{"compound": "fergusonite GdNbO4", "method": "DFT (r2SCAN)", "valence-band hole effective mass at an angle of 15° to the reciprocal axis c* [m₀]": 1.3, "hole effective mass at 15 degrees from the crystallographic a direction [m₀]": 2.2, "effective mass of holes in the b direction [m₀]": 6.9}
{"compound": "Pd2In3", "space_group": "P-3m1, no. 164", "method": "DFT (r2SCAN)", "percent change in lattice parameter a per 1% change in volume": 0.37, "Δc/c (%) per 1% ΔV/V": 0.26}
{"compound": "La12Si5Bi", "space_group": "Immm, no. 71", "method": "DFT (r2SCAN)", "volume dependence of the magnetic moment, ∂ln m/∂ln V": 0.65, "modulus of hydrostatic compression [GPa]": 45.7}
{"compound": "α-Al2O3", "space_group": "R-3c, no. 167", "system": "defect pair of a C dopant on an O site and a Si dopant on an Al site", "method": "hybrid DFT (HSE06)", "remark": "the host may rearrange around C_O–Si_Al(+7); C_O–Si_Al(+7) may not be converged", "total magnetic moment in charge state +7 [μ_B]": 0}
{"compound": "shandite-type Co3InSnS2", "system": "Se dopant on a S site, in the growth that favours it most", "method": "r2SCAN with HSE06 band edges", "E_form at the VBM (q = 0) [eV]": 0.39}
{"compound": "Sr2CrMoO6", "space_group": "C2/m, no. 12", "method": "hybrid DFT (HSE06)", "theoretical electronic band gap [eV]": 1.17}
{"compound": "Ba2Sc2Bi2S", "space_group": "I4/mmm", "system": "(101) surface, ending in Bi over Sc and, on the other side, ending in Ba over ScS", "method": "r2SCAN+rVV10", "averaged surface energy E_surf [J/m²]": 0.78, "mean direction-averaged surface stress (tensile positive) [N/m]": 0.4}
{"compound": "Pd7In", "space_group": "Fm-3m, no. 225", "system": "Pb dopant on an In site, 1 in 4", "method": "DFT (r2SCAN)", "lattice parameter a [angstrom]": 7.920, "mean distance between the dopant and its 12 nearest neighbours [angstrom]": 2.826, "atomic volume change ΔΩ/Ω0 [%]": 0.722}